According to DFT-r2SCAN, La3Ni2Ge2 (space group Immm) has a volume of the unit cell (Z = 2) of 331.9 Å³.
According to PET-OMat-S (machine-learned potential), MgHgSbBr (space group R3m) has a volume of the unit cell (hexagonal axes, 12 atoms) of 443.8 Å³.
According to MACE-MPA-0 (machine-learned potential), tungsten mononitride (space group No. 186) has a volume of the unit cell (4 atoms) of 48.10 Å³.
At the DFT-PBEsol level, As4Ga3In2P (space group No. 160) shows a volume of the unit cell (hexagonal axes) of 730.4 Å³ and a number of atoms in the cell of 30.
According to DFT-PBEsol, Pb3S2Se (space group No. 11) has a volume of the unit cell of 319.2 Å³ and a number of formula units Z of 2.
According to rev-vdW-DF2, Nb2SeTe7W2 (space group No. 156) has a volume of the unit cell (12 atoms) of 304.4 Å³.
According to vdW-DF2, AuSb (space group P63/mmc) has a volume of the unit cell (4 atoms) of 110.1 Å³ and a volume per atom of 27.52 Å³.
According to HSEsol, Ag2KS4Sb (space group No. 121) has a volume of the unit cell (Z = 2) of 396.8 Å³.